KBe₂F₅ (C2, no. 5)
functional: r²SCAN
electron DOS effective mass: 0.62 m_0
effective conduction band density of states (300 K): 1.2e+19 cm⁻³
gap to the next-higher conduction band: 3.51 eV
mh*: 9.6 m_0
valence-band density-of-states effective mass: 17 m_0
Nv at 300 K: 1.7e+21 cm⁻³

monoclinic Ta₆S
functional: r²SCAN
average frequency weighted by the Ta partial VDOS: 133 cm^-1
average frequency weighted by the S partial VDOS: 329 cm^-1